Simulation summary

r2SCAN+rVV10 predicts that triclinic C6H4BF3N2Se [P-1, #2] has a N 2p PDOS per atom integrated over occupied states of 3.6, a mean energy of the filled nitrogen 2p states measured from the valence band edge of -4.41 eV, a Se 4p PDOS per atom integrated over occupied states of 3.1, a mean energy of the filled selenium 4p states measured from the valence band edge of -3.47 eV, a F 2p PDOS per atom integrated over occupied states of 5.6 and a mean energy of the filled fluorine 2p states measured from the valence band edge of -4.30 eV.